DFT results

## Co3PdNi4 (C2/m, no. 12)
MGGAC results
remark: doubtful: the run may have ended in a false, metastable or unconverged electronic or spin state
total spin moment: 8.80 μB/formula unit

## LaNiSn (Pnma, no. 62)
DFT-PBEsol results
total magnetic moment: 0.00 μB per formula unit

## Zn2GeSiN4 (P2_1, no. 4)
DFT-r2SCAN results
net moment: 0.00 μB/formula unit

## Re2Se3S (P-1, no. 2)
r²SCAN+rVV10 results
net magnetic moment per f.u.: 0.00 μ_B

## BiTeBr (P3m1)
HSE06+D3 results
net moment per formula unit: 0.00 μB

## LaLu5Rh4 (P4/mmm, no. 123)
DFT-r2SCAN results
magnetic moment: 0.00 μB per formula unit

## Mn5Te4 (I4/m, no. 87)
DFT-PBEsol results
remark: another spin order may be lower
net magnetic moment per f.u.: 9.00 μ_B

## CoMoF7 (Cmmm, no. 65)
r²SCAN+U+rVV10 results
net magnetic moment per f.u.: 0.00 μ_B

## HfMnCo4 (F-43m, no. 216)
DFT-r2SCAN results
magnetic moment per formula unit: 9.50 μB

## BaCN2 (Pnma)
r²SCAN+rVV10 results
net moment: 0.00 μB/formula unit

## Sr8In2Sn (C2/m, no. 12)
DFT-r2SCAN results
net moment per formula unit: 1.94 μB

## Ag3O2 (R-3m, no. 166)
DFT-r2SCAN results
remark: the magnetic order is undecided
total spin moment: 0.67 μB/formula unit

## Cr2WO7 (Cm, no. 8)
DFT-r2SCAN results
remark: the magnetic order is undecided
magnetic moment: 3.7 μB/formula unit

## Sc4Sn2C (I4/mmm, no. 139)
DFT-PBEsol results
total magnetic moment per formula unit: 0.00 μB

## CuVSiO4 (Cmcm)
DFT-r2SCAN results
net magnetic moment per f.u.: 0.00 μ_B

## CsErCdTe3 (Cmcm, no. 63)
HSEsol results
remark: 4f moments left out
net magnetic moment per f.u.: 0.00 μ_B